Calculated properties

| Crystal | Space group | System | Theory | Remark | Formation energy [eV/atom] | experimental value |
|---|---|---|---|---|---|---|
| Ti-Ta-W compound TiTa2W3 | P4/mmm | - | DFT (PBEsol) | - | -0.03 | - |
| Ta-Ir-Ni compound TaIrNi | P63/mmc | - | LAK | - | -0.49 | - |
| scheelite-type Mo2NaO8Sm | I-4 | - | HSE06 hybrid DFT | - | -2.43 | - |
| Pd-Au compound Pd4Au3 | C2/m | - | r2SCAN meta-GGA | - | -0.09 | - |
| La2H4Br | R-3m | - | r2SCAN+rVV10 | - | -1.02 | - |
| Cu2MgS3SiTe | Cm | - | r2SCAN meta-GGA | - | -0.70 | - |
| sodium palladium sulfide Na2PdS2 | Cmc21 | - | r2SCAN meta-GGA | - | -1.00 | - |
| Ba2V4Te3O18 | C2/c | - | vdW-DF-cx | - | -2.18 | - |
| chromium disilicide | Fddd | - | r2SCAN meta-GGA | - | -0.20 | CrSi2 (P6222): formation enthalpy = -23.1 kcal/mol, or -0.334 eV/atom (298 K) |
| lithium hexafluorozirconate | P-31m | - | HSE06 hybrid DFT | - | -3.58 | - |
| KO8P2Ru | P-1 | - | r2SCAN meta-GGA | - | -1.99 | - |
| lithium thioindate | I4/mcm | - | r2SCAN meta-GGA | - | -0.93 | - |
| bismuth zirconium nitride Bi2Zr9N6 | P-31m | - | r2SCAN meta-GGA | - | -1.33 | - |
| Y-Co-Ga compound Y5Co5Ga | Cmcm | - | r2SCAN meta-GGA | - | -0.20 | - |
| barium cobalt nitride Ba3CoN3 | P63/m | - | r2SCAN meta-GGA | - | -0.62 | - |
| Au-Pd-In compound Au2Pd2In | C2/m | - | r2SCAN+SOC | - | -0.33 | - |
| TiHfCu2Ge4 | P4mm | - | PET-OMat-S (machine-learned potential) | - | -0.37 | - |
| tantalum vanadium silicide TaVSi | Fmmm | spin-unpolarized | r2SCAN meta-GGA | - | -0.47 | - |
| AsCaCdPSr | Cmc21 | - | HSE06 hybrid DFT | - | -1.07 | - |
| BaSb2AlGaO7 | R3 | - | DFT (PBEsol) | - | -2.17 | - |
| calcium scandium gallium oxide Ca2ScGaO | P4/mmm | - | r2SCAN meta-GGA | - | -1.51 | - |
| Ca-Pd-Ag compound Ca4Pd3Ag | P4/mmm | - | r2SCAN meta-GGA | - | -0.57 | - |
| Ba6In4NOF25 | Pm | - | r2SCAN meta-GGA | - | -3.30 | - |
| sodium iron platinum oxide Na4FePtO6 | C2 | - | r2SCAN+U | - | -1.52 | - |
| As2Nb5Si | I4/mcm | - | r2SCAN meta-GGA | - | -0.69 | - |
| hafnium tantalum silicide Hf3Ta3Si4 | Amm2 | - | HSE06 hybrid DFT | doubtful: it includes the strain energy of another functional's geometry | -0.85 | - |
| Pt-Ag compound Pt8Ag | I4/mmm | - | HSE06 hybrid DFT | - | 0.00 | - |
| CuSbSe | Pnma | - | PET-OMAD-S (machine-learned potential) | - | -0.09 | - |
| C10H10ClFN2OS | P-1 | - | r2SCAN+rVV10 | - | -0.24 | - |
| calcium bismuth vanadium oxide CaBiVO5 | P-1 | - | r2SCAN meta-GGA | - | -2.51 | - |
| Ca-Cd-Ga compound CaCdGa3 | I-4m2 | - | OFR2 | doubtful: it includes the strain energy of another functional's geometry | -0.36 | - |
| Hf-Ru compound Hf3Ru | Pm-3n | - | r2SCAN meta-GGA | - | -0.15 | - |